Simulation summary

[PBEsol+DMFT] AlCoNi2C (space group P4/mmm): Sommerfeld parameter γ = 21.155 mJ/(mol K²)
[PBEsol+DMFT] Co2Al2Si (space group C2/m): Sommerfeld parameter γ = 8.960 mJ/(mol K²)
[PBEsol+DMFT] TaRu2Si (space group P4/mmm): Sommerfeld parameter γ = 6.360 mJ/(mol K²)
[PBEsol+DMFT] LaTiMnB2 (space group F222): Sommerfeld parameter γ = 25.260 mJ/(mol K²)
[PBEsol+DMFT] Ni8Sb2P (space group C2/m): Sommerfeld parameter γ = 15.54 mJ/(mol K²)
[PBEsol+DMFT] Nb2Fe3Al (space group P4/mmm): Sommerfeld parameter γ = 30.654 mJ/(mol K²)
[PBEsol+DMFT] TiAl8 (space group I4/mmm): Sommerfeld parameter γ = 13.977 mJ/(mol K²)
[PBEsol+DMFT] Ta3Mo5 (space group R32): Sommerfeld parameter γ = 18.520 mJ/(mol K²)
[PBEsol+DMFT] Fe2Ru9Cu (space group P4/mmm): Sommerfeld parameter γ = 47.09 mJ/(mol K²)
[PBEsol+DMFT] Co2Pt, (110) thin film, slab thickness ca. 7 Å, Miller indices {100} in the underlying cubic lattice, Rh substitution at the outermost Co positions: Sommerfeld parameter γ = 35.91 mJ/(mol K²)
[PBEsol+DMFT] Ni8Ga (space group I4/mmm): Sommerfeld parameter γ = 86.805 mJ/(mol K²)
[PBEsol+DMFT] titanium(IV) telluride (TiTe2) (space group P63/mmc): Sommerfeld parameter γ = 2.505 mJ/(mol K²)